Simulation summary

r2SCAN run on SmNi4Sn2 (I4/mcm) finished: density of states at the Fermi level = 0.58 per eV per atom
r2SCAN run on Sr2ScAlO5 (Ima2, No. 46) finished: frequency of the strongest IR mode = 798 cm-1, intensity of the strongest infrared line = 799 km/mol, combined IR intensity of all vibrational modes = 7336 km/mol, wavenumber of the highest-lying longitudinal polar phonon = 874 cm-1
r2SCAN run on BaAlF5 (P212121) finished: stiffness coefficient c11 = 50.9 GPa, stiffness coefficient c12 = 39.7 GPa, stiffness coefficient c13 = 13.9 GPa, stiffness coefficient c22 = 85.7 GPa, stiffness coefficient c23 = 39.6 GPa, stiffness coefficient c33 = 133 GPa
PBEsol run on Ti2W3 (R-3m, No. 166), +1% biaxial strain parallel to (0001) (remark: without LO-TO splitting) finished: highest phonon wavenumber at q = 0 (without LO–TO splitting) = 272 cm-1